DFT results

Compound, Symmetry, Theory, Result
monoclinic W2MoN3, Cm, PBEsol, unit cell volume (Z = 2) 120.2 Å³
monoclinic SbAl5PAs5, Cm, r2SCAN, cell volume 566.2 Å³; number of formula units Z 2
BeCd3Te4, P-43m, PBEsol, cell volume V 245.7 Å³; number of atoms in the cell 8
AgHg2AlSe4, I-42m, r2SCAN, unit cell volume 431.5 Å³; number of atoms in the cell 16
InAlSn2, P4/mmm, LDA, conventional cell volume 94.62 Å³; number of formula units Z 1
tetragonal C12H12BBrCdN8, P4/n, r2SCAN+rVV10, unit cell volume 738.5 Å³; number of atoms in the cell 70
Au4Al5Ga3, P-43m, r2SCAN, volume of the conventional unit cell 218.4 Å³; number of formula units Z 1
tetragonal HfZrBa2O6, P4/mmm, PBEsol, unit cell volume 144.9 Å³; number of formula units Z 1
rhombohedral PaRbSe3, R-3m, PBEsol, cell volume V (hexagonal axes) 1542 Å³; number of formula units Z 9; volume per atom 34.27 Å³
kotoite-type trinickel diborate, -, r2SCAN+U, unit cell volume 200.9 Å³; number of formula units Z 2
CdBe2Ge2, P4/nmm, PET-MAD-S 1.6 (machine-learned potential), unit cell volume 154.6 Å³; number of atoms in the cell 10
BaPdPt2Ga4, R-3m, r2SCAN, unit cell volume (hexagonal axes) 470.4 Å³; number of atoms in the cell 24